First-principles data

Crystal; Space group; Case; Method; Remark; Result
Na2PdO2; Immm, #71; V_O defect; r²SCAN with HSE06 band edges; -; PL FWHM (300 K, hole capture, initial charge -1) 0.46 eV
NbCu7; Fm-3m, #225; -; DFT-LDA; doubtful: the smearing may have much effect on the result; "DOS within ~0.2 eV of E_F 1.024 states/eV per atom; largest local magnetic moment (spin contribution) 0.000 μ_B"